Simulation summary

PET-OMat-S (machine-learned potential) predicts that V2B (I4/mcm) has a unit cell volume (12 atoms) of 127.5 Å³ and a volume per atom of 10.63 Å³.
r2SCAN+U predicts that rhombohedral KNa<sub>2</sub>CeBr<sub>6</sub> (#146) has a cell volume (hexagonal axes) of 1033 Å³, a number of formula units Z of 3 and a volume per atom of 34.43 Å³.
PBE gives Na4SeO5 (P-1) a unit cell volume of 255.7 Å³ and a number of atoms in the cell of 20.
rev-vdW-DF2 gives alpha-ThSi2-type lanthanum disilicide (#141) a unit-cell volume of 263.1 Å³ and a number of atoms in the cell of 12.
PET-OMAD-S (machine-learned potential) gives tetragonal Ga<sub>2</sub>AsN (#115) a cell volume V of 65.66 Å³ and a number of formula units Z of 1.
PET-MAD-S 1.6 (machine-learned potential) predicts that 2H-gallium(III) antimonide has a cell volume V of 115.7 Å³ and a number of atoms in the cell of 4.
CHGNet 0.3.0+D3(BJ) (machine-learned potential) gives tetragonal Cs<sub>2</sub>KSnOF<sub>5</sub> (#107) a cell volume V (20 atoms) of 401.5 Å³.
r²SCAN predicts that Al2GeO5 (Pnnm) has a conventional cell volume of 361.4 Å³ and a number of formula units Z of 4.
PBEsol gives monoclinic TaWB<sub>2</sub> (#6) a unit cell volume (Z = 1) of 42.66 Å³ and a volume per atom of 10.67 Å³.
PBE gives tetragonal HfSnSe<sub>4</sub> (#88) a volume of the conventional unit cell (24 atoms) of 606.1 Å³.
SevenNet-0+D3(BJ) (machine-learned potential) predicts that CSe2 (Pnma) (remark: doubtful: it relaxed to a cell whose proportions differ from the given one's by over 8%) has a unit-cell volume (12 atoms) of 361.8 Å³.
PBEsol predicts that orthorhombic ScMo<sub>5</sub> (#65) has a unit cell volume of 189.9 Å³, a number of atoms in the cell of 12 and a volume per atom of 15.82 Å³.
PBEsol predicts that tetragonal Zr<sub>3</sub>Pd<sub>4</sub>As<sub>4</sub> (#121) has a unit cell volume (Z = 2) of 437.0 Å³ and a volume per atom of 19.86 Å³.
r2SCAN+SOC gives Ti3TaGa2N2 (P3m1) a conventional cell volume of 104.7 Å³ and a number of formula units Z of 1.
PBEsol predicts that Na6Fe2O5 (Cm) has a unit cell volume (26 atoms) of 386.8 Å³ and a volume per atom of 14.88 Å³.
PBE gives tetragonal BaCaZr<sub>2</sub>O<sub>6</sub> (#123) a cell volume of 145.6 Å³, a number of formula units Z of 1 and a volume per atom of 14.56 Å³.
r2SCAN+rVV10 gives hexagonal VCuNi (#187) a unit-cell volume of 34.71 Å³, a number of formula units Z of 1 and a volume per atom of 11.57 Å³.
MACE-MPA-0 (machine-learned potential) predicts that orthorhombic Ti<sub>3</sub>Ni<sub>5</sub>Al<sub>4</sub> (#25) (remark: doubtful: it relaxed to a cell whose proportions differ from the given one's by over 8%) has a cell volume V (12 atoms) of 160.1 Å³.
SCAN+rVV10 predicts that Mg3La (P63/mmc) has a conventional cell volume (Z = 2) of 217.1 Å³.
MACE-MPA-0+D3(BJ) (machine-learned potential) predicts that rhombohedral Mg<sub>3</sub>Sc<sub>2</sub>O<sub>6</sub> (#160) has a unit cell volume (hexagonal axes) of 402.1 Å³, a number of atoms in the cell of 33 and a volume per atom of 12.19 Å³.
HSE06 predicts that tetragonal Nb<sub>4</sub>CuSn (#97) has a conventional cell volume of 212.6 Å³, a number of atoms in the cell of 12 and a volume per atom of 17.72 Å³.
r²SCAN gives orthorhombic Ti<sub>2</sub>Zn<sub>3</sub>Al<sub>3</sub> (#47) a cell volume of 119.1 Å³ and a number of formula units Z of 1.
r²SCAN gives Ag2 Ce1 F9 Rb3 (P3̄m1) a cell volume V (15 atoms) of 294.0 Å³ and a volume per atom of 19.60 Å³.
PBE0 predicts that trigonal silver aluminium diselenide (#156) has a unit-cell volume of 85.68 Å³ and a number of formula units Z of 1.
WC gives tetragonal Sr<sub>2</sub>FeTaO<sub>6</sub> (#123) a volume of the unit cell of 123.5 Å³ and a number of atoms in the cell of 10.
r²SCAN gives tetragonal SrCa<sub>2</sub>Al (#123) a cell volume V of 147.7 Å³ and a number of formula units Z of 1.
r²SCAN predicts that BaMn2Bi2 (I4/mmm) has a unit cell volume (10 atoms) of 300.0 Å³.
PBEsol predicts that tetragonal Zr<sub>4</sub>NiP (#124) has a conventional cell volume (Z = 2) of 215.2 Å³ and a volume per atom of 17.94 Å³.
r²SCAN predicts that hexagonal CmPtP (#187) has a unit cell volume of 59.49 Å³ and a number of atoms in the cell of 3.
r²SCAN gives In2Al2N3As (Cmm2) a unit cell volume of 246.5 Å³ and a number of formula units Z of 2.
PBEsol predicts that Y2AgSi (Fm-3m) has a unit-cell volume of 349.0 Å³ and a number of atoms in the cell of 16.
r²SCAN predicts that trigonal MgCd<sub>7</sub>O<sub>8</sub> (#156) has a unit cell volume of 249.8 Å³, a number of formula units Z of 1 and a volume per atom of 15.61 Å³.